Simulation summary

formula & space group & system & measured & theory & remark & result \\
\hline
monoclinic La$_3$AuO$_6$ & P2/m & - & - & r2SCAN & - & elastic constant (C11) 200 GPa; elastic constant (C12) 96.5 GPa; elastic constant (C13) 102 GPa; elastic constant (C22) 281 GPa; elastic constant (C23) 60.4 GPa; elastic constant (C33) 160 GPa \\
Pd6NiBi & P4/mmm & - & - & PET-OMat-S (machine-learned potential) & - & shear modulus (Hill average) 34.60 GPa; Young's modulus (Hill average) 95.88 GPa; elastic constant C11 170.7 GPa; elastic constant C12 125.3 GPa; elastic constant C13 125.8 GPa; elastic constant C33 162.0 GPa \\
orthorhombic ScRh$_3$Si$_2$ & Imma & - & - & r2SCAN & - & interband ε2 (3 eV) 14; interband ε2 (5 eV) 7.8 \\
orthorhombic In$_2$Ga$_3$As$_3$S$_3$ & Pmm2 & - & - & r2SCAN+rVV10 & - & mean on site force constant (In) 154 N/m; mean on site force constant (Ga) 164 N/m; mean on site force constant (As) 187 N/m; mean on site force constant (S) 127 N/m \\
trirutile-type NiTa$_2$O$_6$ & - & - & - & r2SCAN+U & without LO-TO splitting & top optical phonon 886 cm-1 \\
Pb6O4(BO3)(NO3) & Pmmn & (010) surface, ending in Pb over Pb and 2 O & - & r2SCAN+rVV10 & - & surface energy 0.62 J/m2 \\
RbSb & P212121 & - & band gap = 0.88 eV & r2SCAN+rVV10 & - & calculated least direct gap 0.84 eV \\
I4/mmm Li2CN2(101) on P4mm BaTiO3(110) & - & - & - & r2SCAN+rVV10 with HSE06 band edges & - & valence offset (film less substrate) 0.949 eV; conduction offset (film less substrate) 2.58 eV \\
trigonal TiPt$_2$S$_2$Se$_4$ & P3m1 & - & - & r2SCAN+D3(BJ) & - & volume 20.7 Å³/atom \\
trigonal ZrMoSe$_3$Te & P3m1 & at a pressure of 1 GPa & - & LDA & - & density of states within about 0.2 eV of the Fermi level 0.599 states/eV per atom \\
amorphous Hf40Ta35Ba25 oxide & - & - & - & r2SCAN+rVV10 & a learned potential made the glass; this method failed its lab check; its conductivities tend to be low & Allen-Feldman thermal conductivity (100 K) 0.323 W/(m K); Allen-Feldman thermal conductivity (150 K) 0.419 W/(m K); Allen-Feldman thermal conductivity (200 K) 0.492 W/(m K); Allen-Feldman thermal conductivity (250 K) 0.546 W/(m K); Allen-Feldman thermal conductivity (400 K) 0.636 W/(m K); Allen-Feldman thermal conductivity (500 K) 0.664 W/(m K) \\
orthorhombic Sc$_7$SbS$_5$ & Cmcm & - & - & r2SCAN & - & states at the Fermi level per eV per atom of its element (Sc 3d) 1.03; states at the Fermi level per eV per atom of its element (Sb 5s) 0.009; states at the Fermi level per eV per atom of its element (Sb 5p) 0.071; states at the Fermi level per eV per atom of its element (S 3p) 0.060 \\